{"compound": "Li2SrGeS4", "space_group": "I-42m", "method": "r²SCAN", "isochoric specific heat at 298 K [J/(g K)]": 0.583}
{"compound": "BaFeSn2F8", "space_group": "P-1", "method": "r²SCAN+U", "isochoric specific heat at 298 K [J/(g K)]": 0.466}
{"compound": "ZnSb2F12 (zinc hexafluoroantimonate)", "space_group": "P-1", "method": "r²SCAN+rVV10", "isochoric specific heat at 298 K [J/(g K)]": 0.562}
{"compound": "HgCdO2", "space_group": "C2/m", "method": "r²SCAN", "isochoric specific heat at 298 K [J/(g K)]": 0.246}
{"compound": "Ba6Ni5O15", "space_group": "R32", "method": "r²SCAN+U", "isochoric specific heat at 298 K [J/(g K)]": 0.379}
{"compound": "NdSbO4", "space_group": "P21/c", "method": "r²SCAN", "isochoric specific heat at 298 K [J/(g K)]": 0.346}
{"compound": "wurtzite cadmium selenide", "method": "r²SCAN+rVV10", "isochoric specific heat at 298 K [J/(g K)]": 0.251}
{"compound": "CuMn2(PO4)3", "space_group": "P-1", "method": "r²SCAN+U", "isochoric specific heat at 298 K [J/(g K)]": 0.639}